DFT results

| Crystal | Symmetry | Method | Result |
|---|---|---|---|
| NiTa3Se | P4/nmm, no. 129 | r2SCAN+rVV10 | single-layer E_vac − E_VBM (E_vac − EF for a metal) 3.86 eV; vacuum potential step across an isolated monolayer 0.00 eV; theoretical band gap increase from bulk to freestanding monolayer 0.00 eV; net sheet magnetisation of a free-standing layer 0 μB per nm²; exfoliation energy per unit area 33.2 meV/Å^2 |
| 1T-TiTe2 | P-3m1 | r2SCAN+D4 | single-layer E_vac − E_VBM (E_vac − EF for a metal) 4.93 eV; vacuum potential step across an isolated monolayer 0.00 eV; theoretical band gap increase from bulk to freestanding monolayer 0.00 eV; net sheet magnetisation of a free-standing layer 0 μB per nm² |